DFT results

formula & space group & method & refractive index in HSE06 & birefringence in HSE06 \\
\hline
Cu₆Cr₃RhMo₄O₂₄ & R-3, #148 & HSE06, on the structure from r2SCANh, of the electrons alone, at long wavelengths & 2.732 & 0.039 \\